Computed values

With r2SCAN, we obtain for A15 W₃Si (space group Pm3̄n, no. 223) a unit cell volume (8 atoms) of 118.6 Å³.

With vdW-DF2, we obtain for NO₃Br (bromine nitrate) (space group Cmc2₁, no. 36) a unit cell volume (Z = 4) of 355.6 Å³.

Calculations on AlF₃ (aluminium fluoride) (space group Pm3̄m, no. 221) with PET-OMat-S (machine-learned potential) yield a unit cell volume (4 atoms) of 48.17 Å³.

With r2SCAN+rVV10, we obtain for NbS2BrCl (space group P-1) a unit cell volume of 231.1 Å³ and a number of atoms in the cell of 10.

With PBEsol, we obtain for ordered ScP₀.₅As₀.₅ (space group P6₃/mmc, no. 194) a unit cell volume (8 atoms) of 154.2 Å³.

Calculations on Cu₂BaS₂ (space group I4/mmm, no. 139) with r2SCAN yield a unit cell volume (10 atoms) of 191.0 Å³ and a volume per atom of 19.10 Å³.

Calculations on OsRuB4 (space group Pmm2) with r2SCAN yield a unit cell volume of 54.33 Å³ and a number of atoms in the cell of 6.

Calculations on Mo₂₆Sb (space group Im3̄m, no. 229) with r2SCAN yield a unit cell volume of 852.7 Å³ and a number of atoms in the cell of 54.

With HSE06, we obtain for Pb₃Sn₃Si₂ (space group P3m1, no. 156) a unit cell volume of 264.2 Å³ and a number of formula units Z of 1.

Calculations on WZn₃O₆ (space group C2/c, no. 15) with r2SCAN+rVV10 yield a unit cell volume of 449.2 Å³ and a number of formula units Z of 4.

With r2SCAN, we obtain for Ir₇Lu₄Si₆ (space group Im3̄m, no. 229) a unit cell volume of 543.3 Å³ and a number of formula units Z of 2.

With MACE-MPA-0 (machine-learned potential), we obtain for Co2NiSi2 (space group P3m1) a unit cell volume of 128.7 Å³ and a number of formula units Z of 2.